DFT results

Crystal & Symmetry & Method & Remark & Result \\
\hline
SrSF & C2/m & HSE06 & - & cell volume (Z = 4) 238.7 Å³ \\
TaMo2 & Fmmm & EAM (force field) & - & unit cell volume (Z = 4) 195.3 Å³ \\
Rb3Pb2NpS6 & C2/m & r²SCAN+rVV10 & - & cell volume 690.7 Å³; number of formula units Z 2 \\
Cu2CdSnSSe3 & Cm & MACE-MPA-0 (machine-learned potential) & - & unit cell volume (Z = 2) 390.5 Å³ \\
Ge8Se7Te & C2/m & r2SCAN & - & unit cell volume 726.2 Å³; number of formula units Z 2 \\
SrCuAgSnSSe3 & P1 & MACE-MPA-0 (machine-learned potential) & - & cell volume 203.6 Å³; number of formula units Z 1 \\
Sc4Ir3 & R-3m & r2SCAN & - & cell volume V (hexagonal axes) 390.3 Å³; number of formula units Z 3 \\
Fe5Sn2Si & Cmmm & PBEsol & not the ground state & volume of the conventional unit cell 200.4 Å³; number of formula units Z 2 \\
hexagonal close-packed zinc & - & PBE & - & volume of the conventional unit cell 29.95 Å³; number of atoms in the cell 2 \\
TaW3 & Immm & MACE-MPA-0 (machine-learned potential) & - & unit cell volume (Z = 2) 132.0 Å³ \\
HoLu3 & Pm-3m & r2SCAN & - & unit cell volume (Z = 1) 119.2 Å³; volume per atom 29.80 Å³ \\
Hg3S2Se & Immm & HSE06 & - & cell volume (12 atoms) 262.0 Å³ \\